| formula | space group | theory | result |
|---|---|---|---|
| HfTaN2 | P4/mmm | GGA-PBEsol | unit-cell volume (Z = 1) 43.76 Å³ |
| MgRu2Al10 | Cmcm | r2SCAN meta-GGA | unit-cell volume (52 atoms) 825.2 Å³ |
| Al3B3N3SbP2 | P31m | vdW-DF3-opt2 | unit-cell volume (Z = 1) 149.2 Å³ |
| ZrSnSe4 | Imma | GGA-PBEsol | unit-cell volume 638.2 Å³; number of atoms in the cell 24 |